We ran r2SCAN with the coupling to phonons on Ba4IrPt (R-3m) and found that its Sommerfeld coefficient γ in r2SCAN is 9.05 mJ/(mol K²).

We ran HSE06 hybrid DFT on electrons in Sr2NdTaO6 (P21/c) and found that its Seebeck coefficient at 300 K (doping 1e+18 per cm³) is -456 μV/K, its Seebeck coefficient at 300 K (doping 1e+19 per cm³) is -263 μV/K, its Seebeck coefficient at 300 K (doping 1e+20 per cm³) is -109 μV/K and its Seebeck coefficient at 300 K (doping 1e+21 per cm³) is -80 μV/K.